First-principles data

LAK gives CsCl-type caesium iodide a longitudinal velocity of sound of 2.42 km/s, a S-wave velocity VS of 1.36 km/s and a TD of 122 K. When it is measured, the longitudinal speed of sound is 2.212 km/s (CsCl structure, polycrystal, derived from elastic constants and density, VRH average), the transverse speed of sound is 1.276 km/s (CsCl type, 286 K, Hill average of single-crystal elastic constants, ultrasonic pulse) and the Debye temperature is 101 K (calorimetric, approximate high-temperature limit).